Simulation summary

With DFT (PBEsol), we obtain for rock salt BaO (at 6 GPa) (remark: doubtful) a directionally averaged linear coefficient of thermal expansion (CTE) at 300 K of 7.136 ppm/K and a Grüneisen parameter at 300 K of 1.124. As measured, BaO (Fm-3m) at ambient pressure has a linear thermal expansion coefficient of 12.8 10⁻⁶/K. As measured, BaO (rock salt, Fm-3m) at ambient pressure has a Grüneisen parameter of 1.598 (296 K).

Calculations on Ba in Fm-3m with DFT (PBEsol) (remark: doubtful) yield a directionally averaged linear coefficient of thermal expansion (CTE) at 300 K of 16.68 ppm/K and a Grüneisen parameter at 300 K of 0.567. When Ba (Im-3m) is measured, the Grüneisen parameter is 0.9 (298 K, approximate). When Ba (bcc, Im-3m) is measured, the linear thermal expansion coefficient is 19 10⁻⁶/K (293 K).

With DFT (PBEsol), we obtain for Na in C2/m (remark: doubtful) a directionally averaged linear coefficient of thermal expansion (CTE) at 300 K of 50.53 ppm/K and a Grüneisen parameter at 300 K of 1.080. Experiment gives Na (Im-3m) a linear thermal expansion coefficient of 71 10⁻⁶/K (253 to 373 K) and a Grüneisen parameter of 1.25 (293 K, from expansion).

With DFT (PBE), we obtain for B1 BrRb (at 1.5 GPa) (remark: doubtful) a directionally averaged linear coefficient of thermal expansion (CTE) at 300 K of 25.41 ppm/K and a Grüneisen parameter at 300 K of 1.381. In the lab, BrRb (Fm-3m) at ambient pressure shows a Grüneisen parameter of 1.47 (300 K). In the lab, BrRb (NaCl structure, Fm-3m) at ambient pressure shows a linear thermal expansion coefficient of 37 10⁻⁶/K (283 K, dilatometer).

With DFT (PBEsol), we obtain for S2Si in P3221 (remark: doubtful) a directionally averaged linear coefficient of thermal expansion (CTE) at 300 K of 11.78 ppm/K and a linear thermal expansivity along c at 300 K of -2.995 ppm/K.

Calculations on YScCu2 intermetallic in Fm-3m with DFT (PBEsol) (remark: doubtful) yield a directionally averaged linear coefficient of thermal expansion (CTE) at 300 K of 13.68 ppm/K.

With PET-OMAD-S (machine-learned potential), we obtain for rock-salt ZrC in Fm-3m (at 1.5 GPa) a directionally averaged linear coefficient of thermal expansion (CTE) at 300 K of 4.277 ppm/K and a Grüneisen parameter at 300 K of 1.182. Measurements on ZrC (Fm-3m) at ambient pressure find a linear thermal expansion coefficient of 6.66 10⁻⁶/K (273 to 1273 K).

Calculations on rock salt PbSe in Fm-3m with DFT (PBE) (remark: doubtful) yield a directionally averaged linear coefficient of thermal expansion (CTE) at 300 K of 27.50 ppm/K and a Grüneisen parameter at 300 K of 2.819. Experimentally, PbSe (Fm-3m) has a linear thermal expansion coefficient of 20 10⁻⁶/K (NaCl type) and a Grüneisen parameter of 1.65 (NaCl type).